Computed values

When FePTe [No. 14] is calculated with r2SCAN meta-GGA, the elastic tensor component C11 is 273 GPa, the elastic tensor component C12 is 44.6 GPa, the elastic tensor component C13 is 57.0 GPa, the elastic tensor component C22 is 326 GPa, the elastic tensor component C23 is 46.1 GPa and the elastic tensor component C33 is 286 GPa.
We ran r2SCAN meta-GGA on CuCo3 [No. 166] and found that its elastic tensor component C11 is 372 GPa, its elastic tensor component C12 is 143 GPa, its elastic tensor component C13 is 99.9 GPa, its elastic tensor component C33 is 372 GPa, its elastic tensor component C44 is 68.9 GPa and its elastic tensor component C14 is 38.5 GPa.
We ran r2SCAN+U on Fe2O2(TeO3) [P21/c] and found that its elastic tensor component C44 is 67.0 GPa, its elastic tensor component C55 is 59.2 GPa, its elastic tensor component C66 is 40.0 GPa, its elastic tensor component C15 is 4.9 GPa, its elastic tensor component C25 is -6.3 GPa and its elastic tensor component C35 is -8.8 GPa.
We ran r2SCAN meta-GGA on Rh3Ni2La [No. 191] and found that its elastic tensor component C11 is 263 GPa, its elastic tensor component C12 is 136 GPa, its elastic tensor component C13 is 120 GPa, its elastic tensor component C33 is 310 GPa and its elastic tensor component C44 is 77.7 GPa.